At the r²SCAN level, PKU-5 (Al4B6O15) shows a mean Bader basin volume (Al) of 3.1 Å³, a mean Bader basin volume (B) of 1.5 Å³ and a mean Bader basin volume (O) of 14.5 Å³.
At the optB86b-vdW level, NbMoS₄ in Pm shows a density of 4.78 g/cm³, an energy above competing phases of 9 meV/atom and a states at Fermi level of 0.45 per eV per atom.
According to r²SCAN, CaNiAl4 in Pmma has a field gradient Vzz (Ca) of 1.95 ×10²¹ V/m², a field gradient's asymmetry (Ca) of 0.71, a quadrupole coupling size (Ca) of 1.92 MHz, a highest NQR line (Ca) of 0.390 MHz, a field gradient Vzz (Ni) of 1.48 ×10²¹ V/m² and a field gradient's asymmetry (Ni) of 0.70.
At the PET-OMat-S (machine-learned potential) level, Y3PS2 in P-3m1 shows a lowest optical phonon at the zone centre (negative if imaginary) of 107.0 cm⁻¹.
At the HSEsol level, Mg₄S₂SeTe in P4̄m2 shows a computed band gap of 2.3 eV.
At the r²SCAN with independent particles and r²SCANh's gap, at long wavelengths level, Cd₂Sn₂GeTe₃Se₂ in R3m (gap: own, wavelength: 589, thickness: 500) shows a long-wave refractive index by independent particles of 3.98 and a long-wave birefringence by independent particles of 0.385.
At the r²SCAN level, PtAu in Cmmm shows a states at the Fermi level per eV per atom of its element (Pt 5d) of 0.75 and a states at the Fermi level per eV per atom of its element (Au 5d) of 0.13.
According to r²SCAN, KMgP in P4/nmm (at 300 K) has a median free path (heat carriers) of 23 nm, a median speed (heat carriers) of 2.9 km/s and a median lifetime (heat carriers) of 6.8 ps.
According to HSE06, Au₃SnAs₇ in P2₁/m (remark: without scattering by electrons; metallic, and in good metals electrons carry most of the heat; the lattice part leaves out scattering by electrons, so may be too high) has a lattice thermal conductivity along a at 300 K by the Boltzmann equation in HSE06 of 1.65 W/(m K), a lattice thermal conductivity along b at 300 K by the Boltzmann equation in HSE06 of 1.37 W/(m K), a lattice thermal conductivity along c at 300 K by the Boltzmann equation in HSE06 of 1.63 W/(m K), a mean lattice thermal conductivity with one isotope of each element at 300 K by the Boltzmann equation in HSE06 of 1.56 W/(m K) and a lattice thermal conductivity in its best direction at 300 K by the Boltzmann equation in HSE06 of 1.69 W/(m K).
At the r²SCAN level, Sc5HfAu6 in Immm shows a field gradient's asymmetry (Hf) of 0.69.
According to r²SCAN+rVV10, a self-trapped hole in C8H8Cu2N8 in P21/c has a trapping energy of 0.20 eV, a level above valence band of 0.77 eV and a distortion energy of 0.57 eV.
According to r²SCAN+rVV10, a hole trapped by its own lattice distortion in α-ZrI₂ (remark: no self-trapped carrier was found) has a trapping energy of 0.00 eV.
According to PET-OMAD-S (machine-learned potential), HfO2 in P42/nmc (-1.5% biaxial strain in the (110) plane) has an energy relative to the unstrained cell of 6.496 meV/atom and a mean in-plane stress, positive in tension of -6.708 GPa.
According to r²SCAN, Ti₂Pd₃Au in P4mm has a states at Fermi level with spin-orbit coupling of 0.36 per eV per atom.
According to r²SCAN, Sc₂O₂Se in P6₃/mmc has a bulk modulus of 138 GPa.
At the r²SCAN+rVV10 level, C₄H₆O₂N₂ in P2₁/c shows an energy above hull of 145 meV/atom, a cohesive energy of 4.73 eV/atom and a density of 1.72 g/cm³.